[HSE06 hybrid DFT] ZrSnO3 (space group Amm2), biaxially strained by +0.5% in the (010) plane: calculated energy gap = 2.9 eV
[r²SCAN+rVV10] NpHI2 (space group Cm): calculated energy gap = 1.6 eV
[HSE12] ZrHfSe2Te2 (space group P-3m1), biaxially strained by -1% in the (0001) plane: calculated energy gap = 0.0 eV
[r2SCAN meta-GGA] Zn2Pd5P (space group Pbam): calculated energy gap = 0.0 eV
[HSE06 hybrid DFT] Sn2PdNi2 (space group P3m1): calculated energy gap = 0.0 eV
[HSE06 hybrid DFT] lithium borocarbide (space group I4/mcm): calculated energy gap = 1.3 eV
[HSE06 hybrid DFT] Fe2C7O7S2 (space group Pnma): calculated energy gap = 3.6 eV
[HSE06 hybrid DFT] CaLuO4B (space group Pnma): calculated energy gap = 6.1 eV
[HSE06 hybrid DFT] VF4 (space group Pmna): calculated energy gap = 4.0 eV
[optB88-vdW] SnMo3S7Te (space group P3m1), under uniaxial strain of +1% in the [1-100] direction, other dimensions fixed: calculated energy gap = 0.0 eV
[r2SCAN meta-GGA] Zn23Zr6 (space group Fm-3m): calculated energy gap = 0.0 eV
[PBEsol+DMFT] TiGa2Al3 (space group P-4m2): calculated energy gap = 0.0 eV